First-principles data

InSiP [Imm2, no. 44] / Boltzmann equation in r²SCAN+rVV10 / ratio of coherence conductivity κ_c to total lattice thermal conductivity κ_L at 300 K (BTE with the r2SCAN functional) 0.13 % / κ_ph anisotropy ratio (max/min, 300 K, r2SCAN-BTE) 1.31 / smallest principal value of the lattice thermal conductivity tensor at 300 K from the Boltzmann transport equation with r²SCAN 28.19 W/m-K / ⟨Γ/ω⟩ (phonon BTE, r2SCAN, 300 K) 0.55 % / r²SCAN+rVV10 κ_l,avg at T = 300 K 31.6 W/m-K